Simulation summary

With AM05, we obtain for tetragonal NaGaTe₂ in I-42d a mean atomic volume of 34.6 Å^3/atom.

Calculations on In$_{3}$P$_{2}$Sb in I4/mmm, #139 (at p = 1 GPa) with vdW-DF2 yield a mean atomic volume of 27.2 Å^3/atom.

With r²SCAN, we obtain for NpB$_{12}$ in Fm$\bar{3}$m, #225 a mean atomic volume of 8.1 Å^3/atom.

Calculations on Zn$_{2}$PtO$_{4}$ in Cmmm, #65 with MACE-MPA-0 (machine-learned potential) yield a mean atomic volume of 11.9 Å^3/atom.

Calculations on CaTh$_{3}$P$_{4}$ in Cmmm, #65 with r2SCAN+rVV10 yield a mean atomic volume of 25.1 Å^3/atom.

With r²SCAN, we obtain for WMoIrAg in Pmm2, #25 a mean atomic volume of 15.5 Å^3/atom.

Calculations on Cu$_{8}$As in I4/mmm, #139 with r²SCAN yield a mean atomic volume of 12.0 Å^3/atom.

Calculations on Sc$_{2}$ZnAl in P4/mmm, #123 (biaxial ε$_{∥}$ = +2%, (110) plane) with r2SCAN+D3(BJ) yield a mean atomic volume of 19.1 Å^3/atom.